Calculated properties

r²SCAN run on Rb2Na4P6O18·6H2O [P-1] finished: energy above the hull (EAH) = 34 meV atom⁻¹, atomisation energy per atom = 4.45 eV per atom, crystal density = 2.49 g/cm^3
r²SCAN with HSE06 band edges run on orthorhombic Cs2SO4, substitutional Cd impurity at the Cs site (Cd_Cs), site 4c at 0.33 0.25 0.91, in the growth that favours it most finished: formation energy ΔE_f with the Fermi level at the center of the bandgap = 1.65 eV
r²SCAN with HSE06 band edges run on Mg2(BO3)F [Pnma], missing Mg atom (v_Mg), site 4c at 0.13 0.25 0.57 (remark: further charges may be stable) finished: emission bandwidth at 300 K for electron capture by a center of charge -1 = 0.86 eV
HSE06 run on W3Te5Se [Cm], on the lattice of W3Te5S finished: calculated VBM–CBM gap = 1.4 eV
r²SCAN run on chalcopyrite AgGaS2 [I-42d] finished: ω_max(Γ) with LO-TO splitting = 390 cm-1
r²SCAN+rVV10 run on BaSn2Te3 [P-3m1] finished: heat of formation = -0.8 eV per atom
r²SCAN run on Ba2Cu2In [Cmmm] finished: bulk modulus K = 28 GPa
r²SCAN+rVV10 run on monolayer PtTeSe stacked on monolayer MoSTe (remark: unreliable, as it has next to no gap) finished: binding energy E_b = 16.71 meV/Å², interlayer distance d = 3.625 Å
PBEsol run on Na4HF3 [Pm-3m] finished: minimum optical phonon frequency ω_min at the Γ point (imaginary modes negative) = 138.7 cm-1, average high-frequency dielectric constant = 2.137, zero-frequency electronic refractive index (directional average) = 1.462, optical birefringence (extraordinary minus ordinary) = 0.000
the study of a defect (r²SCAN, against HSE06's band edges) run on BeP2 [C2/c], substitutional Mn impurity at the P site (Mn_P) finished: E_f(defect) at E_F = (E_V + E_C)/2 for the most favorable chemical potentials = 2.70 eV
r²SCAN+rVV10 run on Hf2AsSe2 [R-3m] finished: C11 = 148 GPa, C12 = 35.9 GPa, C13 = 17.8 GPa, C33 = 56.6 GPa, C44 = 16.1 GPa, C14 = -6.1 GPa
r²SCAN run on V2Ni6Ir [C2/m] finished: intraband plasma frequency = 2.97 eV, square root of the mean-square Fermi velocity = 2.00 ×10⁵ m/s, ρ·λ = 12.2 ×10⁻¹⁶ Ω m², lowest plasma frequency ω_p = 2.76 eV, maximum plasma energy ħω_p = 3.34 eV, best-axis ρλ = 9.99 ×10⁻¹⁶ Ω m²
r²SCAN run on a-Si0.4N0.4O0.2, Si on the O site (Si_O), mean over sites, Fermi level at the valence band's top, against Si and O2 molecules (remark: the same calculation in HSE06 failed its lab check in oxides; a learned potential made the glass) finished: formation energy of the defect with charge +2 = 5.51 eV, formation energy of the defect with charge +1 = 6.50 eV, formation energy of the defect with charge 0 = 7.78 eV, formation energy of the defect with charge -1 = 10.46 eV, formation energy of the defect with charge -2 = 13.37 eV
r²SCAN+rVV10 run on amorphous Hf49La21Zr17Al13 oxynitride with 6% N (remark: a learned potential made the glass) finished: mean Born effective charge (BEC) on aluminum atoms = 2.91 e, mean Born effective charge (BEC) on hafnium atoms = 4.83 e, mean Born effective charge (BEC) on lanthanum atoms = 4.25 e, mean Born effective charge (BEC) on nitrogen atoms = -3.06 e, mean Born effective charge (BEC) on oxygen atoms = -2.47 e, mean Born effective charge (BEC) on zirconium atoms = 4.92 e
r²SCAN run on Pd2Au8Zn [C2/m] finished: reflectance at a wavelength of 450 nm = 53 %, reflectance at a wavelength of 550 nm = 59 %, reflectance at a wavelength of 633 nm = 63 %, reflectance at a wavelength of 650 nm = 64 %
r²SCAN + SOC run on Cd3BeS4 [I-42m], holes finished: Seebeck coefficient S at T = 900 K and doping concentration 1e+18 cm⁻³ = 767 μV K⁻¹, Seebeck coefficient S at T = 900 K and doping concentration 1e+19 cm⁻³ = 569 μV K⁻¹, Seebeck coefficient S at T = 900 K and doping concentration 1e+20 cm⁻³ = 373 μV K⁻¹, Seebeck coefficient S at T = 900 K and doping concentration 1e+21 cm⁻³ = 190 μV K⁻¹